Computed values

crystal & space group & functional & unit cell volume [Å³] & number of atoms in the cell \\
\hline
Ba4Pd2Al3 & C2/m & r²SCAN & 566.1 & 18 \\